Simulation summary

Calculations on RbNaAuSb (Ama2) with r²SCAN+D4 yield a cell volume (Z = 4) of 513.4 Å³. Calculations on cubic lithium sulphide with r²SCAN+rVV10 yield a unit cell volume (12 atoms) of 182.5 Å³ and a volume per atom of 15.21 Å³. With PET-MAD-S 1.6+D3(BJ) (machine-learned potential), we obtain for KHV2O6 (R3) a conventional cell volume (hexagonal axes) of 369.9 Å³ and a number of formula units Z of 3. With r²SCAN+rVV10, we obtain for SrSbF5 (Pbcm) a unit cell volume (28 atoms) of 422.5 Å³ and a volume per atom of 15.09 Å³. With r²SCAN, we obtain for BaZnTl (P63/mmc) a volume of the conventional unit cell of 375.2 Å³ and a number of formula units Z of 4. With GGA-PBEsol, we obtain for SC16 aluminium arsenide a conventional cell volume of 334.1 Å³ and a number of formula units Z of 8. Calculations on Cr3Si (Pm-3n) with vdW-DF3-opt2 yield a cell volume V (Z = 2) of 90.32 Å³. With r²SCAN, we obtain for L21 Ru2VGe a unit-cell volume of 214.1 Å³ and a number of formula units Z of 4. Calculations on LiZr5Te4 (I-4) with r²SCAN+rVV10 yield a unit-cell volume (Z = 2) of 463.2 Å³. With r²SCAN, we obtain for LiPoO2Br (P21/m) a volume of the conventional unit cell of 187.2 Å³ and a number of atoms in the cell of 10. Calculations on spinel zinc gallium oxide (Fd-3m) with vdW-DF-C09 yield a volume of the unit cell (56 atoms) of 588.0 Å³. Calculations on GdNiAl (P-62m) with r²SCAN yield a unit-cell volume of 164.6 Å³ and a number of formula units Z of 3. Calculations on LaY2Ga (P4/mmm) with LDA yield a conventional cell volume (4 atoms) of 104.4 Å³. With GGA-PBEsol, we obtain for TiNbF6 (Fm-3m) a cell volume V of 515.5 Å³ and a number of atoms in the cell of 32. Calculations on SrTiF6 (strontium fluorotitanate) (Fm-3m) with GGA-PBEsol yield a unit-cell volume of 624.8 Å³, a number of formula units Z of 4 and a volume per atom of 19.52 Å³. Calculations on Y2Ti3O9 (Pnma) with r²SCAN yield a unit cell volume (56 atoms) of 656.3 Å³.